Task: estimate the DFT-LDA result for TaWS₄ (Cm, no. 8).
Answer: unit cell volume (Z = 4) 416.3 Å³ and volume per atom 17.35 Å³

Q: What does PET-OMat-S (machine-learned potential) give for In₃Al₂GaN₆ (C2/m, no. 12)?
A: The conventional cell volume (Z = 2) is 262.7 Å³.

Task: estimate the r²SCAN result for LuBiO₄ (P2/c, no. 13).
Answer: cell volume V (12 atoms) 152.3 Å³ and volume per atom 12.70 Å³

Task: estimate the MACE-MPA-0 (machine-learned potential) result for LaCoPS (P4/nmm).
Answer: volume of the unit cell 146.1 Å³ and number of formula units Z 2

Q: What does r²SCAN give for KIO₄ (I4₁/a, no. 88)?
A: The volume of the unit cell (Z = 4) is 412.1 Å³.

Task: estimate the SevenNet-0+D3(BJ) (machine-learned potential) result for CsPbSiO₃F (P6̄m2, no. 187).
Answer: cell volume 144.1 Å³, number of atoms in the cell 7 and volume per atom 20.58 Å³

Q: What does PET-OMAD-S (machine-learned potential) give for scheelite-type LuVO4 (I41/a)?
A: The volume of the unit cell (Z = 4) is 271.5 Å³.

Task: estimate the r²SCAN result for TiIrAl₃ (Pm3̄m, no. 221).
Answer: conventional cell volume (Z = 3) 230.4 Å³

Task: estimate the GGA-PBEsol result for antiperovskite La₃AlN.
Answer: volume of the conventional unit cell 126.9 Å³ and number of atoms in the cell 5

Q: What does r²SCAN give for TlGd(SeO₄)₂ (P3̄m1, no. 164)?
A: The unit cell volume is 224.4 Å³ and the number of formula units Z is 1.

Task: estimate the GGA-PBEsol result for ScAsSe (Pnma, no. 62).
Answer: volume of the conventional unit cell (Z = 4) 228.5 Å³

Task: estimate the r²SCAN result for Bi₂Si₂O₇ (P2₁/c, no. 14).
Answer: unit cell volume (Z = 2) 306.2 Å³

Task: estimate the GGA-PBEsol result for B2 CaCd (Pm3̄m, no. 221).
Answer: conventional cell volume (2 atoms) 53.55 Å³

Q: What does r2SCAN+rVV10 give for Sn3Se4 (R-3m)?
A: The unit-cell volume (hexagonal axes, 21 atoms) is 555.4 Å³ and the volume per atom is 26.45 Å³.

Q: What does r²SCAN give for SrAgAlGa₅ (P4mm, no. 99)?
A: The unit cell volume (8 atoms) is 163.6 Å³.

Task: estimate the PET-MAD-S 1.6 (machine-learned potential) result for Al₂NP (P4/mmm, no. 123).
Answer: unit cell volume (4 atoms) 49.38 Å³ and volume per atom 12.35 Å³